DFT results

Task: estimate the SG4 result for monoclinic La3PdPtGe2 (C2/c) (remark: doubtful: it includes the strain energy of another functional's geometry).
Answer: mixing energy relative to La3Pd2Ge2 and La3Pt2Ge2 in the Immm structure 0.221 meV per atom